Simulation summary

Q: What does DFT-r2SCAN give for Be4P2S (space group I-4m2, tetragonal)?
A: The unit-cell volume (Z = 2) is 188.9 Å³.

Task: estimate the r²SCAN+rVV10 result for Rb4Pu3ZrS8 (space group R-3m, rhombohedral).
Answer: volume of the unit cell (hexagonal axes, 48 atoms) 1308 Å³

Task: estimate the DFT-PBEsol result for SnGe3 (space group P3m1, trigonal).
Answer: cell volume (8 atoms) 205.3 Å³

Q: What does MS2 give for L12 Cu3Ag (space group Pm-3m)?
A: The volume of the conventional unit cell is 50.95 Å³ and the number of atoms in the cell is 4.